Within r2SCAN+D4, CsAgO2 in C2/c is found to have a unit cell volume of 387.3 Å³ and a number of formula units Z of 4.

Within r2SCAN, Sr2IrZn6 in P-3m1 is found to have a conventional cell volume of 175.1 Å³ and a number of atoms in the cell of 9.

Rh2CdPb3 in Fmm2 was studied in LDA, where its unit-cell volume (24 atoms) equals 487.5 Å³.

RuCuZn2 in P4_2/mmc was studied in PBEsol, where its volume of the unit cell equals 205.6 Å³, its number of atoms in the cell equals 16 and its volume per atom equals 12.85 Å³.

Mg3GaSn4 in Pmmm was studied in BEEF-vdW, where its unit cell volume equals 196.1 Å³ and its number of formula units Z equals 1.

V5Al in P-3m1 was studied in r2SCAN, where its unit cell volume (6 atoms) equals 83.70 Å³.

LuTl3B in Pm-3m was studied in r2SCAN, where its conventional cell volume equals 121.8 Å³, its number of atoms in the cell equals 5 and its volume per atom equals 24.36 Å³.

Within r2SCAN, MgHfPtGa in F-43m is found to have a unit-cell volume of 276.5 Å³ and a number of atoms in the cell of 16.

Au12In3Ga in P4/mmm was studied in r2SCAN, where its conventional cell volume equals 289.4 Å³ and its number of atoms in the cell equals 16.

chromite (FeCr2O4) was studied in PBE, where its conventional cell volume equals 588.6 Å³, its number of atoms in the cell equals 56 and its volume per atom equals 10.51 Å³.

Within r2SCAN+rVV10, Cs2Li2TiO4 in P-1 is found to have a volume of the unit cell of 299.5 Å³, a number of formula units Z of 2 and a volume per atom of 16.64 Å³.

CoHf(BO3)2 in R-3 was studied in r2SCAN+U, where its unit cell volume (hexagonal axes) equals 295.8 Å³ and its number of atoms in the cell equals 30.

Mn2Co2N in Cmmm was studied in PBEsol, where its cell volume V (Z = 2) equals 99.10 Å³.

Within r2SCAN, SrAuZn2Sn in Imm2 is found to have a cell volume of 223.5 Å³ and a number of atoms in the cell of 10.

Within r2SCAN, SrRuIn4 in Pmma is found to have a unit-cell volume of 292.3 Å³, a number of formula units Z of 2 and a volume per atom of 24.36 Å³.

Ag2CdSiTe4 in I-42m was studied in r2SCAN, where its cell volume V equals 505.0 Å³, its number of formula units Z equals 2 and its volume per atom equals 31.56 Å³.

Within r2SCAN, Pb2Bi2Te5 in P-3m1 is found to have a cell volume V of 329.5 Å³, a number of formula units Z of 1 and a volume per atom of 36.61 Å³.

Within HSE06, Ti6O2N in P4_2/mnm is found to have a cell volume V (Z = 2) of 216.6 Å³.

Within Stillinger-Weber (force field), CdHgZnS3 in Pmm2 is found to have a cell volume V (Z = 2) of 277.3 Å³.

HfZrSnSe6 in R3 was studied in HSE06+D3, where its unit cell volume (hexagonal axes, Z = 3) equals 714.0 Å³.

Within r2SCAN, HfSi2O6 in C2/c is found to have a unit-cell volume (36 atoms) of 455.4 Å³.

K2ZrO3 in Cmcm was studied in r2SCAN+rVV10, where its volume of the unit cell equals 423.4 Å³, its number of formula units Z equals 4 and its volume per atom equals 17.64 Å³.

Within PET-OMat-S (machine-learned potential), Ba4SbI5 in C2/m is found to have a cell volume of 1075 Å³, a number of atoms in the cell of 20 and a volume per atom of 53.77 Å³.

Within r2SCAN, TeO2 in Pnma is found to have a unit cell volume of 179.2 Å³ and a number of atoms in the cell of 12.

BaIn6Sn2 in P4/mmm was studied in HSE03+SOC, where its unit-cell volume (9 atoms) equals 269.1 Å³.

Within r2SCAN, PrBi2 in Cmce is found to have a cell volume V of 784.3 Å³ and a number of formula units Z of 8.

Ta4InC2As in P-6m2 was studied in HSE06, where its volume of the conventional unit cell equals 118.3 Å³ and its number of formula units Z equals 1.

As3AlN3P in P3m1 was studied in MACE-MPA-0 (machine-learned potential), where its unit cell volume equals 146.6 Å³ and its number of atoms in the cell equals 8.

Cu6FeO8 in Fm-3m was studied in r2SCAN, where its unit cell volume equals 736.2 Å³ and its number of atoms in the cell equals 60.

Within r2SCAN, ScTi2C2N in I4/mmm is found to have a unit cell volume of 126.7 Å³ and a number of atoms in the cell of 12.

Y2ScAlN4 in R3m was studied in PBEsol, where its unit-cell volume (hexagonal axes) equals 288.3 Å³, its number of atoms in the cell equals 24 and its volume per atom equals 12.01 Å³.

Within PBE, ZnTe in F-43m is found to have a conventional cell volume of 236.0 Å³, a number of atoms in the cell of 8 and a volume per atom of 29.51 Å³.